formula, space group, case, theory, remark, result
Rh₆Zn₅Si, "Immm, No. 71", "(100) surface plane, Rh₆Zn₅Si termination above Rh₆Zn₅Si", r²SCAN, -, Δz of surface Rh (positive away from the slab center) -0.07 Å; Δz of surface Zn (positive away from the slab center) 0.07 Å; Δz of surface Si (positive away from the slab center) -0.16 Å
Sr₃Ta₂O₈, "R3̄m, No. 166", keeping the Ba₃Ta₂O₈ lattice, r²SCAN, -, "softest optical mode frequency at q = 0 (negative if unstable) -95.19 cm⁻¹; average ε_∞ 3.190; n_avg (long-wavelength limit, mean over directions) 1.786; optical anisotropy Δn (n_e − n_o) 0.030"
PbInVCl₆, "P312, No. 149", -, r2SCAN+U+rVV10, -, calculated band-gap energy 0.77 eV
Ta2Ru6B, Fm-3m, -, r²SCAN, -, Fermi-level density of states 0.63 per eV per atom
Fe4OF7, Cmc21, -, r2SCAN+U, -, 11 component of the elastic stiffness tensor in Voigt notation 196 GPa; 12 component of the elastic stiffness tensor in Voigt notation 79.6 GPa; 13 component of the elastic stiffness tensor in Voigt notation 101 GPa; 22 component of the elastic stiffness tensor in Voigt notation 177 GPa; 23 component of the elastic stiffness tensor in Voigt notation 30.9 GPa; 33 component of the elastic stiffness tensor in Voigt notation 236 GPa
Ba₂SrZn, "P4mm, No. 99", -, r²SCAN, -, volume per atom 46.6 Å^3/atom
"c-BN (110) with an orthorhombic Co₂Si (100) overlayer, fit 2", -, -, r2SCAN+rVV10 with HSE06 band edges, this method failed a lab check: a barrier's change between two metals on one substrate, E_c − E_F at the interface 3.16 eV; E_F − E_v at the interface 2.64 eV
trigonal BaMg₂As₂ (101̄1)/orthorhombic Gd₃GaO₆ (110) interface, -, -, r2SCAN+rVV10 with HSE06 band edges, 4f levels left out, barrier height for holes going from BaMg₂As₂ to Gd₃GaO₆ 3.08 eV; barrier height for electrons going from Gd₃GaO₆ to BaMg₂As₂ -0.68 eV